Calculated properties

Crystal	Space group	Theory	Remark	Hull distance [meV atom⁻¹]	ρ [g/cm³]	ΔHf (incl. SOC) [eV per atom]
TlSrTbBr6	P-31c	r²SCAN+rVV10	4f levels left out	39	4.60	-1.920